At the r²SCAN+rVV10 level, InCdBiS₄ (Imma) shows a unit cell volume of 694.1 Å³ and a number of formula units Z of 4.
At the HISS level, BiCoZr (F4̄3m) shows a unit cell volume (Z = 4) of 229.2 Å³ and a volume per atom of 19.10 Å³.
At the PBE+U level, CaGd2O4 (Fd-3m) shows a unit cell volume of 943.0 Å³ and a number of atoms in the cell of 56.
According to r²SCAN+rVV10, AuPdHf (I4mm) has a unit cell volume (Z = 2) of 103.9 Å³.
At the r²SCAN+U level, CrLi₃F₆ (R3̄) shows a unit cell volume (hexagonal axes) of 611.4 Å³ and a number of formula units Z of 6.
At the DFT-HSE06 level, ZnKP (P6₃/mmc) shows a unit cell volume (Z = 2) of 148.0 Å³ and a volume per atom of 24.66 Å³.
According to DFT-r2SCAN, RbTe (Pbam) has a unit cell volume (8 atoms) of 322.2 Å³ and a volume per atom of 40.27 Å³.
At the r²SCAN+rVV10 level, Zr₂Cs₃Cl₉ (R3̄c) shows a unit cell volume (hexagonal axes, Z = 6) of 2483 Å³.
At the DFT-r2SCAN level, AlMgLiSe₃ (Cm) shows a unit cell volume (Z = 2) of 290.3 Å³.
At the SevenNet-0 (machine-learned potential) level, AlB₂N₃ (I4̄m2) shows a unit cell volume of 88.43 Å³ and a number of atoms in the cell of 12.
At the r²SCAN+SOC level, AuAgRh₈ (P2/m) shows a unit cell volume (10 atoms) of 144.0 Å³ and a volume per atom of 14.40 Å³.
At the DFT-PBE level, ZrHfB₂ (P4/mmm) shows a unit cell volume of 57.74 Å³ and a number of atoms in the cell of 4.
At the DFT-r2SCAN level, SrF₂ (Amm2) shows a unit cell volume (42 atoms) of 614.0 Å³.
According to TM, Au₄RhSc (C2/m) has a unit cell volume of 200.7 Å³ and a number of atoms in the cell of 12.
At the DFT-PBEsol level, AlNiCo₇Ta₃ (P3m1) shows a unit cell volume (12 atoms) of 144.5 Å³ and a volume per atom of 12.04 Å³.
According to MACE-MPA-0 (machine-learned potential), Ga₂AlAg₃O₆ (C2/m) has a unit cell volume of 292.6 Å³ and a number of formula units Z of 2.
According to DFT-PBEsol, ZnMgK₂H₆ (Fm3̄m) has a unit cell volume of 466.2 Å³, a number of atoms in the cell of 40 and a volume per atom of 11.66 Å³.
According to DFT-r2SCAN, ZrGe₂ (P6₂22) has a unit cell volume (Z = 3) of 163.0 Å³.
At the PBE+D3(BJ) level, Al₃PAs₂ (I4̄m2) shows a unit cell volume of 263.3 Å³ and a number of atoms in the cell of 12.
According to optB88-vdW, IrV₃Zr₂ (R3̄m) has a unit cell volume (hexagonal axes, Z = 3) of 298.7 Å³.
According to rVV10, CSe2 (Pnma) has a unit cell volume (12 atoms) of 337.3 Å³.
According to DFT-r2SCAN, GeSiC2 (R3m) has a unit cell volume (hexagonal axes) of 133.4 Å³ and a number of formula units Z of 3.
According to DFT-r2SCAN, ZrSi₂C₃ (Pmm2) has a unit cell volume (Z = 2) of 146.9 Å³ and a volume per atom of 12.25 Å³.
According to DFT-PBE, hexagonal WO₃ (P6/mmm) has a unit cell volume (Z = 3) of 182.8 Å³.
At the DFT-PBE level, hexagonal BiK₃ (P6₃/mmc) shows a unit cell volume of 371.0 Å³ and a number of atoms in the cell of 8.
According to EAM (force field), Ni (R3̄m) has a unit cell volume (hexagonal axes, 9 atoms) of 98.58 Å³ and a volume per atom of 10.95 Å³.
At the PBEsol+D3(BJ) level, K₃Sb (P6₃/mmc) shows a unit cell volume (Z = 2) of 311.2 Å³.
According to r²SCAN+D3(BJ), In₂SrBa₂AsP₃ (Cm) has a unit cell volume of 508.9 Å³ and a number of formula units Z of 2.
According to DFT-r2SCAN, Ga₂BaNaKO₂N₂ (P2/m) has a unit cell volume of 270.0 Å³ and a number of atoms in the cell of 18.
At the DFT-PBEsol level, Cu₂HfYSi₄ (P4mm) shows a unit cell volume of 128.5 Å³ and a number of atoms in the cell of 8.
At the DFT-r2SCAN level, TiV3S4 (P-3m1) shows a unit cell volume (8 atoms) of 126.4 Å³ and a volume per atom of 15.80 Å³.
According to DFT-HSE06, TaNb3AsP3 (Pmm2) has a unit cell volume (8 atoms) of 128.2 Å³.